DFT results

## ordered WTe1.25S0.75 [Cm]
RS-DDH results
theoretical lowest direct band-gap energy E_dir: 1.363 eV

## Al5Ni2Nd [Immm]
MACE-MPA-0 (machine-learned potential) results
volume: 16.9 Å³/atom

## ordered TlI0.4Br0.6 [C2/m]
r²SCAN+rVV10 results
VB1–VB2 splitting: 0.45 eV

## Sn3SeS2 [P-3m1]
r²SCAN + spin-orbit coupling results
remark: The undoped crystal's own electrons and holes change the coefficient by 10 μV/K or more up to 10¹⁹ per cm³ at 300 K, up to 10²⁰ at 600 K and up to 10²⁰ at 900 K, and the second set's often at heavier doping and lower temperature too. Those values, of which some even have their sign reversed, hang on the gap, and on giving electrons and holes the same relaxation time. r2SCAN usually makes a gap too narrow. HSE06 gives these bands a gap of 0.16 eV
thermoelectric power of the undoped crystal parallel to the a axis at 600 K: -31 μV/K
thermoelectric power of the undoped crystal parallel to the a axis at 900 K: -15 μV/K
intrinsic S_cc(900 K): -21 μV/K

## NiAs-type MnSe
r2SCAN results
electric field gradient V_zz at Mn: -0.55 ×10²¹ V/m²
electric field gradient asymmetry η at the manganese nucleus: 0.00
Mn NQCC (absolute value): 4.40 MHz
maximum manganese nuclear quadrupole resonance (NQR) frequency: 1.32 MHz
electric field gradient V_zz at Se: -0.92 ×10²¹ V/m²
electric field gradient asymmetry η at the selenium nucleus: 0.00

## Re3In on a-ZrO2
r²SCAN with HSE06 band edges results
remark: a learned potential made the glass; doubtful
hole Schottky barrier: 3.763 eV

## Al5AuRh4 [P4/mmm]
r2SCAN results
unscreened Drude plasma frequency ħω_p: 5.09 eV
lowest bulk plasmon energy: 19.39 eV
localized surface plasmon resonance quality factor −ε_1/ε_2 at 633 nm: 0.55
solar absorptivity of the opaque material: 40 %
visible transmittance T_vis at a film thickness of 10 nm: 36 %
width of the energy range where the principal components of Re ε differ in sign: 0.00 eV

## FrHI4 [P-1]
r²SCAN+rVV10 results
convex hull distance ΔE_hull: 17 meV atom⁻¹
volumetric mass density: 4.94 g/cm3
ΔH_f (incl. SOC): -0.596 eV per atom

## BiSr3Na3Sb2 [P-62m]
r²SCAN+rVV10 results
minimum Na–Bi interatomic distance: 3.16 Å
minimum Na–Sb interatomic distance: 3.18 Å
minimum Sr–Sb interatomic distance: 3.47 Å

## Li2Se(111) covered by hexagonal NbN(10-11), fit 4
r²SCAN+rVV10 results
remark: this method failed a lab check: work of separation
work of separation: 1.08 J/m2

## non-crystalline Si0.3Te0.7Ox
r²SCAN+rVV10 results
remark: a learned potential made the glass
mean Born effective charge of oxygen: -2.07 e
mean Born effective charge of silicon: 3.72 e
mean Born effective charge of tellurium: 4.29 e

## AlGa2N3 [Imm2]
r2SCAN results
convex hull distance ΔE_hull: 13 meV atom⁻¹
energy of cohesion: 4.91 eV per atom
volumetric mass density: 5.22 g/cm3

## vacancy-ordered double perovskite TiK2Cl6 [Fm-3m], Ba_K, 1/8 substitution
r2SCAN results
lattice parameter along the a axis: 9.798 Å
average distance from the dopant site to its 12 nearest neighbors: 3.399 Å
relative change in volume per atom: -0.688 %

## SrGa2Te4 [I422]
r²SCAN+rVV10 results
Pugh's ratio B/G: 1.60
longitudinal elastic wave velocity (v_l): 3.17 km s⁻¹
transverse sound velocity: 1.85 km s⁻¹
mean sound velocity v_m: 2.05 km s⁻¹
Debye temperature (Θ_D): 192 K
minimum lattice thermal conductivity: 0.38 W/m-K

## ErSi/Cd2SeTe(001) interface
r2SCAN results
interface energy: -1.16 J/m2

## NiCo2Fe2 [R3m]
OFR2 results
magnetic moment: 1.84 μ_B/atom

## AlLa6Si2 [Immm]
r2SCAN results
Si 3p PDOS per atom integrated over occupied states: 2.8
mean energy of the filled silicon 3p states measured from the Fermi level: -2.14 eV

## Pm-3m TbZn(110) on C2221 Y3TaO7(100)
r²SCAN+rVV10 with HSE06 band edges results
remark: this method failed a lab check: a barrier's change between two metals on one substrate; 4f levels left out
electron Schottky barrier: 0.374 eV
hole Schottky barrier: 4.69 eV

## Rb4F3Br [Pmmm]
HSE06 results
formation energy from the elements: -2.46 eV per atom

## Ba3As2O8(0001) contacted by Ag(111)
r²SCAN+rVV10 with HSE06 band edges results
remark: this method failed a lab check: a barrier's change between two metals on one substrate
electron Schottky barrier: 3.14 eV
hole Schottky barrier: 3.13 eV

## In4ZnP4S [R3m]
MACE-MPA-0 (machine-learned potential) results
formation energy from the elements: -0.32 eV per atom

## Zr3TiSb2 [Immm]
r2SCAN results
minimum Zr–Ti interatomic distance: 2.89 Å
minimum Ti–Sb interatomic distance: 2.90 Å
minimum Zr–Sb interatomic distance: 2.95 Å

## AcSeO4Cl [C2/m]
r2SCAN results
volume: 19.5 Å³/atom

## Zn6Au5Pd [Immm]
r2SCAN results
volume: 15.3 Å³/atom